First-principles data

| Compound | Space group | Method | Result |
|---|---|---|---|
| Ga$_{3}$AlSb$_{4}$ | Pm | optB88-vdW | volume of the conventional unit cell (8 atoms) 243.3 Å³ |
| CsCaBi | P6$_{3}$/mmc | r²SCAN+rVV10 | volume of the conventional unit cell (Z = 2) 278.9 Å³ |
| rutile MgF$_{2}$ | P4$_{2}$/mnm | PET-MAD-S 1.6 (machine-learned potential) | volume of the conventional unit cell 64.81 Å³; number of atoms in the cell 6; volume per atom 10.80 Å³ |
| SrCaZn$_{4}$P$_{4}$ | C2/m | GGA-PBEsol | volume of the conventional unit cell 384.3 Å³; number of formula units Z 2 |
| Zn$_{3}$PCl$_{3}$ | Pm | PET-OMat-S (machine-learned potential) | volume of the conventional unit cell (7 atoms) 176.9 Å³ |
| SbIn$_{2}$Bi$_{3}$ | P-6m2 | PET-OMAD-S (machine-learned potential) | volume of the conventional unit cell (Z = 1) 183.9 Å³; volume per atom 30.65 Å³ |
| Ac3PN5 | I4/mcm | r²SCAN | volume of the conventional unit cell (36 atoms) 571.3 Å³ |
| InGa$_{3}$C$_{3}$ | P-6m2 | PET-OMat-S (machine-learned potential) | volume of the conventional unit cell (7 atoms) 101.1 Å³ |